- non-crystalline SnO2-Ga2O3-MgO (molar ratio 60.8:17:22.2): r²SCAN+rVV10 (remark: a learned potential made the glass) mean Born charge (Ga) 3.00 e, mean Born charge (Mg) 2.19 e, mean Born charge (O) -2.02 e, mean Born charge (Sn) 4.00 e
- orthorhombic Li2SiO3 (Cmc21), neutral Li on the Si site (Li_{Si}), 36-atom host supercell: GGA-PBEsol theoretical widest gap near the Fermi level 4.791 eV, theoretical gap between filled and empty levels 0.000 eV
- tetragonal YScPtAg (P4mm): r²SCAN electrons per atom (filled shells, Ag 4d) 9.7, band centre from the Fermi level (filled shells, Ag 4d) -5.31 eV
- orthorhombic Ta4Ga2N (Pbam): r²SCAN states at the Fermi level per eV per atom of its element (Ta 5d) 0.47, states at the Fermi level per eV per atom of its element (Ga 4s) 0.008, states at the Fermi level per eV per atom of its element (Ga 4p) 0.092, states at the Fermi level per eV per atom of its element (N 2p) 0.059
- monoclinic YP2 (P21/c): r²SCAN formation energy -1.21 eV per atom
- monoclinic CuPdTeO6 (C2/c), for T = 600 K: r²SCAN median speed (heat carriers along the worst direction) 1.6 km/s, median lifetime (heat carriers along the worst direction) 5.1 ps
- rhombohedral C12H24INaO6 (R-3): r²SCAN and r²SCAN+rVV10 electronic permittivity 2.51, refractive index 1.59, birefringence 0.034, reflectance below the gap 0.051, electronic polarisability 32.1 Å³ per formula unit, highest polar longitudinal frequency 3118 cm-1
- CrB-type NbB (Cmcm), +1.5% shear strain between [001] and [010]: r²SCAN lowest optical phonon at the zone centre (negative if imaginary) 221.3 cm⁻¹
- monoclinic CaIn2F8 (C2/m), for T = 300 K: r²SCAN median free path (heat carriers) 8.7 nm, median speed (heat carriers) 2.5 km/s, median lifetime (heat carriers) 3.0 ps
- monoclinic NaCoMnSe3 (P21/m): r²SCAN net magnetic moment 0.00 μB per atom
- tetragonal LaAuAl3 (I4mm): r²SCAN plasma energy 4.2 eV, root mean square Fermi speed 0.76 ×10⁶ m/s, states of both spins at Fermi level 0.24 per eV per atom, electron phonon coupling lambda 0.22, transport electron phonon coupling 0.22, phonon energy below which half of the transport coupling lies 14 meV
- monoclinic CaAg6Mg2Ge4O12 (C2/m): r²SCAN formation energy -1.67 eV per atom
- orthorhombic CoPtZn6 (Fmmm): r²SCAN sizes of spin moments (with spin-orbit coupling, Co) 1.62 μB
- tetragonal Mn3Ta2O8 (I41/a): r²SCAN+U bulk modulus 137 GPa
- tetragonal Pb3Sn2Se5 (I4/mmm): GGA-PBEsol formation energy -0.50 eV per atom
- tetragonal Ir4Al (I4/m): r²SCAN absorption of a small sphere in water (400 to 700 nm) 7.4 μm²/μm³, absorption of a small sphere in water (700 to 1350 nm) 2.3 μm²/μm³
- Pr3Mn4Sn4 (Immm): r²SCAN resistivity times mean free path along worst axis 43.3 ×10⁻¹⁶ Ω m²
- Pb3Se2I2 (C2/m): r²SCAN shifted to the HSE06 gap + spin-orbit coupling refractive index at long wavelengths 3.30, electronic permittivity 10.9, refractive index at 589 nm 4.11, birefringence at long wavelengths 0.383, birefringence at 589 nm 0.693, onset of direct absorption at 1 per μm 1.15 eV
- monoclinic K2Na3AuO4 (C2/m), Ca substituting for K (Ca_{K}), 1 out of 6: HSE theoretical widest gap near the Fermi level 2.381 eV, net spin moment of the cell 1 μB, largest spin moment on one atom 0.222 μB
- orthorhombic BaSnS2 (Pnma): r²SCAN+rVV10 field gradient Vzz (Ba) -6.29 ×10²¹ V/m², field gradient's asymmetry (Ba) 0.68, quadrupole coupling size (Ba) 35.9 MHz, highest NQR line (Ba) 19.3 MHz, field gradient Vzz (Sn) -16.4 ×10²¹ V/m², field gradient's asymmetry (Sn) 0.24
- cubic SrPb3 (Pm-3m): r²SCAN permittivity at 633 nm (ε1) -26, permittivity at 633 nm (ε2) 14
- HoH2Br (R-3m): r²SCAN+rVV10 (remark: 4f levels left out) energy above hull 0.0 meV/atom, density 6.74 g/cm³
- Au3SeF (P63/mmc): r²SCAN+rVV10 formation energy -0.20 eV per atom
- D023 HfAl3, partner: Mg(0001): r²SCAN+rVV10 work of adhesion to Mg(0001) by r2SCAN+rVV10 1.74 J/m²
- triclinic Cu2C3S3 (P-1), pressure: 6 GPa: r²SCAN lattice constant a 3.668 Å, lattice constant b 7.803 Å, lattice constant c 8.122 Å, density 4.103 g/cm³, mean distance to the nearest neighbour 1.727 Å, shortest distance from S to its first shell of neighbours 1.727 Å
- Nb4As3 (Cmcm): r²SCAN mean Bader basin volume (Nb) 15.2 Å³, mean Bader basin volume (As) 20.6 Å³
- monoclinic RhSb2(001) (P21/c), t_film = 9.0 Å: r²SCAN+SOC (remark: doubtful: it includes the strain energy of another functional's geometry) surface energy 0.93 J/m²
- orthorhombic AlInN2 (010) [wurtzite (10-10)] covered by cubic SnTe (100): r²SCAN+rVV10 work of separation 1.29 J/m², shortest distance across 2.12 Å, interface dipole 0.43 eV
- cubic CaO (100)/orthorhombic Ca2SiO4 (100) junction: r²SCAN+rVV10 with HSE06 band edges valence offset (film less substrate) 0.998 eV, conduction offset (film less substrate) 0.380 eV
- non-crystalline SiO2/Ta2O5-doped HfO2 (6.3 mol% SiO2 and 4.7 mol% Ta2O5): r²SCAN+rVV10 (remark: a learned potential made the glass; this method failed its lab check; its conductivities tend to be low) Allen-Feldman thermal conductivity (100 K) 0.408 W/(m K), Allen-Feldman thermal conductivity (150 K) 0.566 W/(m K), Allen-Feldman thermal conductivity (200 K) 0.689 W/(m K), Allen-Feldman thermal conductivity (250 K) 0.779 W/(m K), Allen-Feldman thermal conductivity (400 K) 0.927 W/(m K), Allen-Feldman thermal conductivity (500 K) 0.974 W/(m K)
- trigonal Sc2VC2 (P-3m1): r²SCAN formation energy -0.56 eV per atom
- orthorhombic Ca2Pd4Al3 (Cmce): r²SCAN volume 18.0 Å³ per atom